Simulation summary

At the r2SCAN+U level, magnesium tungsten oxide (MgW₂O₆) [Pmn2₁] shows a d_NN(W–O) of 1.86 Å and a d_NN(Mg–O) of 2.03 Å.